At the rVV10 level, hexagonal MnV [No. 187] shows a unit-cell volume (2 atoms) of 25.18 Å³.
According to PBEsol, monoclinic WP2 [No. 12] has a cell volume of 173.0 Å³ and a number of formula units Z of 4.
At the PBE+D3 level, β-NaFeO2-type ZnGeN2 shows a unit-cell volume (16 atoms) of 187.4 Å³.
According to PBE, hexagonal LiSr2Mg2N3 [No. 194] has a unit cell volume (Z = 2) of 235.0 Å³.
According to PET-MAD-S 1.6 (machine-learned potential), rhombohedral SrGa2P2 [No. 166] has a unit cell volume (hexagonal axes, Z = 3) of 335.3 Å³ and a volume per atom of 22.35 Å³.
According to HSEsol, tetragonal Fe4Pd6ZnAg [No. 139] has a conventional cell volume (24 atoms) of 337.1 Å³.
According to mBEEF, rhombohedral TaSi3C4 [No. 160] has a conventional cell volume (hexagonal axes, Z = 3) of 268.3 Å³ and a volume per atom of 11.18 Å³.
According to PBEsol, K2CaC2O6 [R-3m] has a volume of the conventional unit cell (hexagonal axes) of 449.0 Å³ and a number of atoms in the cell of 33.
At the PBEsol level, CeSnGe [Cmcm] shows a volume of the unit cell (Z = 4) of 286.9 Å³ and a volume per atom of 23.91 Å³.
At the r2SCAN level, rhombohedral LaYSbP [No. 160] shows a unit cell volume (hexagonal axes) of 344.9 Å³ and a number of atoms in the cell of 12.
At the r2SCAN level, monoclinic V2OF5 [No. 5] shows a unit cell volume (Z = 2) of 197.9 Å³.
According to PBEsol, UGe2 [Cmmm] has a unit cell volume of 229.9 Å³, a number of atoms in the cell of 12 and a volume per atom of 19.16 Å³.
At the PBE level, cubic NiSbS [No. 198] shows a unit-cell volume of 211.3 Å³, a number of formula units Z of 4 and a volume per atom of 17.61 Å³.
According to r2SCAN, rhombohedral HfTaC2 [No. 166] has a unit cell volume (hexagonal axes) of 140.6 Å³ and a number of atoms in the cell of 12.
At the MACE-MPA-0 (machine-learned potential) level, orthorhombic La2Ru2Zn [No. 71] shows a unit cell volume (Z = 2) of 218.6 Å³ and a volume per atom of 21.86 Å³.
At the SevenNet-l3i5 (machine-learned potential) level, orthorhombic In5AlSb2As4 [No. 25] shows a volume of the conventional unit cell (Z = 1) of 368.8 Å³.